Computed values

Ge₃Si (space group R3m); MACE-MPA-0 (machine-learned potential); cell volume V (hexagonal axes) 269.8 Å³; number of formula units Z 3
BaAg2GeS2Te2 (space group C2); DFT (LDA); cell volume V (Z = 2) 412.3 Å³
Cs₂Ca₂HfNb₂O₁₀ (space group P2₁/c); DFT-r2SCAN; cell volume V 512.4 Å³; number of atoms in the cell 34
scandium tin oxide (Sc₆Sn₂O) (space group P-3m1); SevenNet-0 (machine-learned potential); cell volume V 179.5 Å³; number of formula units Z 1
scandium hafnium ruthenium silicide (Sc₂HfRu₃Si₃) (space group Amm2); AM05; cell volume V 271.6 Å³; number of atoms in the cell 18
zinc blende HfC; PET-OMat-S+D3(BJ) (machine-learned potential); cell volume V 125.2 Å³; number of formula units Z 4
graphite (C) (space group P6₃/mmc); DFT (LDA); cell volume V (4 atoms) 34.67 Å³
orpiment (As₂S₃); RPBE; cell volume V (20 atoms) 784.2 Å³
Cd₃Pb₃Se₂Te₄ (space group Cm); DFT-r2SCAN; cell volume V 823.1 Å³; number of formula units Z 2; volume per atom 34.30 Å³
lithium gold iodide (Li₃Au₂I₅) (space group C222); r²SCAN+rVV10; cell volume V 1340 Å³; number of atoms in the cell 40; volume per atom 33.50 Å³
lithium tin arsenide (LiSn₂As₂) (space group R-3m); PET-MAD-S 1.6 (machine-learned potential); cell volume V (hexagonal axes, 15 atoms) 353.1 Å³; volume per atom 23.54 Å³
Sr2TaN3 (space group C2/c); DFT-r2SCAN; cell volume V 853.4 Å³; number of formula units Z 8
Sr₄BiSbTe (space group I2₁2₁2₁); r²SCAN+rVV10; cell volume V (Z = 4) 999.6 Å³
yttrium antimonide (YSb₂) (space group P4/nmm); DFT-HSE06; cell volume V (6 atoms) 163.8 Å³
FeCo2NiB2 (space group Cm); DFT-PBEsol; cell volume V (Z = 2) 101.8 Å³
Sb2S3 (space group P-3m1); r²SCAN+rVV10; cell volume V 123.2 Å³; number of atoms in the cell 5; volume per atom 24.63 Å³
LaYCoAlO6 (space group P21); r²SCAN+U; cell volume V 212.4 Å³; number of formula units Z 2
BaSi6N8O (space group Imm2); DFT-PBEsol; cell volume V (Z = 2) 383.2 Å³
scandium indium zinc selenide (ScInZnSe₃) (space group Cmcm); DFT-r2SCAN; cell volume V (24 atoms) 596.4 Å³; volume per atom 24.85 Å³
RhPt₅Ag₄ intermetallic (space group P4/mmm); DFT-PBEsol; cell volume V 154.3 Å³; number of formula units Z 1
Hf2Ti3N5 (space group R-3m); PET-OMat-S (machine-learned potential); cell volume V (hexagonal axes) 313.9 Å³; number of atoms in the cell 30; volume per atom 10.46 Å³
GaAlBP₃ (space group P1); DFT-PBEsol; cell volume V 102.1 Å³; number of atoms in the cell 6
gallium chloride (GaCl₃) (space group C2/m); r²SCAN+D3; cell volume V 463.2 Å³; number of formula units Z 4; volume per atom 28.95 Å³
MnP-type CrP (space group Pnma); PET-OMAD-S (machine-learned potential); cell volume V 93.75 Å³; number of formula units Z 4